DFT results

TiTaC2 (titanium tantalum carbide) [No. 123] / DFT (r2SCAN) / real part of the dielectric constant at a wavelength of 633 nm 3.3 / imaginary dielectric function ε_2(633 nm) 7.8
intermetallic VRh2Cu [No. 225] / DFT (r2SCAN) / real part of the dielectric constant at a wavelength of 633 nm 8.0 / imaginary dielectric function ε_2(633 nm) 48
intermetallic TiPd2Pt9 [No. 123] / DFT (r2SCAN) / real part of the dielectric constant at a wavelength of 633 nm -19 / imaginary dielectric function ε_2(633 nm) 28
V3Se4 (vanadium selenide) [No. 12] / DFT (r2SCAN) / real part of the dielectric constant at a wavelength of 633 nm 9.2 / imaginary dielectric function ε_2(633 nm) 7.3
intermetallic Mg3In5Ga3 [No. 189] / DFT (r2SCAN) / real part of the dielectric constant at a wavelength of 633 nm -36 / imaginary dielectric function ε_2(633 nm) 16
Y6Bi3SbSe2 [No. 12] / r2SCAN+rVV10 / real part of the dielectric constant at a wavelength of 633 nm 9.1 / imaginary dielectric function ε_2(633 nm) 8.7
intermetallic Ni2PtCu [No. 65] / DFT (r2SCAN) / real part of the dielectric constant at a wavelength of 633 nm -12 / imaginary dielectric function ε_2(633 nm) 19
intermetallic Sc3Zn11 [No. 71] / DFT (r2SCAN) / real part of the dielectric constant at a wavelength of 633 nm -6.2 / imaginary dielectric function ε_2(633 nm) 16
Ba3Nb2O5S2 [No. 139] / DFT (r2SCAN) / real part of the dielectric constant at a wavelength of 633 nm 2.0 / imaginary dielectric function ε_2(633 nm) 0.29
TaMo3Se2S6 [No. 25] / r2SCAN+rVV10 / real part of the dielectric constant at a wavelength of 633 nm 15 / imaginary dielectric function ε_2(633 nm) 3.7
intermetallic SrMg2RuGa [No. 123] / DFT (r2SCAN) / real part of the dielectric constant at a wavelength of 633 nm 6.6 / imaginary dielectric function ε_2(633 nm) 12
intermetallic Pd2Ag3Au [No. 65] / DFT (r2SCAN) / real part of the dielectric constant at a wavelength of 633 nm -6.2 / imaginary dielectric function ε_2(633 nm) 14
intermetallic Ca2Pt4Ga3 [No. 64] / DFT (r2SCAN) / real part of the dielectric constant at a wavelength of 633 nm -7.0 / imaginary dielectric function ε_2(633 nm) 15
hafnium [No. 194] / DFT (r2SCAN) / real part of the dielectric constant at a wavelength of 633 nm -4.7 / imaginary dielectric function ε_2(633 nm) 14
Au3Sb2 (gold antimonide) [No. 72] / DFT (r2SCAN) / real part of the dielectric constant at a wavelength of 633 nm -13 / imaginary dielectric function ε_2(633 nm) 22
LaGdO2 (lanthanum gadolinium oxide) [No. 166] / DFT (r2SCAN) / real part of the dielectric constant at a wavelength of 633 nm -9.3 / imaginary dielectric function ε_2(633 nm) 6.9
intermetallic LaGaBi2 [No. 191] / r2SCAN+rVV10 / real part of the dielectric constant at a wavelength of 633 nm -2.1 / imaginary dielectric function ε_2(633 nm) 17
Pd5CuSb (palladium copper antimonide) [No. 123] / DFT (r2SCAN) / real part of the dielectric constant at a wavelength of 633 nm -6.0 / imaginary dielectric function ε_2(633 nm) 19
Ca2MgSi2 (calcium magnesium silicide) [No. 12] / DFT (r2SCAN) / real part of the dielectric constant at a wavelength of 633 nm 12 / imaginary dielectric function ε_2(633 nm) 17
Sr2Au4SnSb3 (strontium gold tin antimonide) [No. 115] / r2SCAN+rVV10 / real part of the dielectric constant at a wavelength of 633 nm 5.6 / imaginary dielectric function ε_2(633 nm) 17
BaSrGaAl [Amm2] / DFT (r2SCAN) / real part of the dielectric constant at a wavelength of 633 nm 0.53 / imaginary dielectric function ε_2(633 nm) 11
Zr4BN [No. 74] / DFT (r2SCAN) / real part of the dielectric constant at a wavelength of 633 nm -4.0 / imaginary dielectric function ε_2(633 nm) 16
intermetallic LaCo13 [No. 226] / DFT (r2SCAN) / imaginary dielectric function ε_2(633 nm) 23
Ti2ReHg [P4/mmm] / DFT (r2SCAN) / real part of the dielectric constant at a wavelength of 633 nm 9.6 / imaginary dielectric function ε_2(633 nm) 20